Calculated properties

With r2SCAN meta-GGA, we obtain for Pu2Ni2Sn (P4/mbm) an E_form of -0.40 eV per atom.
With r²SCAN with HSE06 band edges, we obtain for Ba vacancy in Ruddlesden-Popper Ba2ZrO4 (I4/mmm) (remark: further charges may be stable) an E_ZPL (electron capture, initial charge -1) of 3.54 eV, a relaxation energy E_rel (electron capture, initial charge -1) of 1.30 eV, a mean phonon energy of the q → q − 1 electron-capture transition with q = -1 of 45 meV, a lower bound on the HR factor for electron capture at charge -1 of 29.1, a classical NMP barrier (e⁻ capture, initial charge state -1) of 0.97 eV and a luminescence band maximum for radiative capture of an electron by the defect with charge -1 of 2.24 eV.
Calculations on a magnesium substitutional on gallium in Ga₄AlSb₅ (R3m, rhombohedral) (Wyckoff site 3a, x = 0, y = 0, z = 0.2) with HSE06 hybrid DFT yield a (0/-) charge transition level above the VBM of 0.02 eV and a (0/-) charge transition level below the CBM of 0.94 eV.
Calculations on Sc₄Co₂RuSn (R-3m, rhombohedral) with r2SCAN meta-GGA yield an abs(m_spin) on Sc (SOC) of 0.16 Bohr magnetons, an abs(m_spin) on Co (SOC) of 1.61 Bohr magnetons and an abs(m_spin) on Ru (SOC) of 0.34 Bohr magnetons.
Calculations on Sr2SiO4 (Fddd) with r²SCAN + spin-orbit coupling yield an electronic band gap at the r2SCAN+SOC level of 4.65 eV.
With PBEsol + spin-orbit coupling, we obtain for LaPdTl (P-62m, hexagonal) a high-energy cut-off of the phonon spectrum of 19 meV.
With Stillinger-Weber (force field), we obtain for Cd₃Hg₂Zn₂Se₇ (R3m, rhombohedral) a frequency of the lowest Γ-point optical mode (negative values denote imaginary frequencies) of 23.49 1/cm.
Calculations on In(101) on ZrO₂(001) (baddeleyite type) with r²SCAN+rVV10 (remark: this method failed a lab check: a work of adhesion's change between two substrates) yield a work of separation of 0.63 J/m2, a W_ad (capped at 2γ_metal) of 0.63 J/m2 and an equilibrium contact angle of 77 °.
With r2SCAN meta-GGA, we obtain for W2CoRh (I4/mmm) an E_form of 0.04 eV per atom.
Calculations on CsNa(BH₄)₂ (R-3m, rhombohedral) with r2SCAN meta-GGA yield an electric field gradient V_zz at Cs of -5.39 ×10²¹ V/m², a cesium electric field gradient (EFG) asymmetry parameter of 0.00, a modulus of the cesium nuclear quadrupole coupling e²Qq/h of 0.447 MHz, a highest Cs NQR frequency of 0.096 MHz, an electric field gradient V_zz at Na of 0.054 ×10²¹ V/m² and a sodium electric field gradient (EFG) asymmetry parameter of 0.00.
Calculations on a niobium substitutional on thorium in Rb₄ThMo₄O₁₆ (C2/c, monoclinic) with HSE06 hybrid DFT yield a (+/0) charge transition level above the VBM of 3.51 eV, a (+/0) charge transition level below the CBM of 1.63 eV, a (0/-) charge transition level above the VBM of 4.37 eV and a (0/-) charge transition level below the CBM of 0.78 eV.
Calculations on a film of hexagonal TaB₂(10-11) on TiO₂(100) [P4₂/mnm] with r²SCAN+rVV10 with HSE06 band edges (remark: this method failed a lab check: a barrier's change between two metals on one substrate) yield an electron barrier height of 0.45 eV and a hole barrier height of 2.92 eV.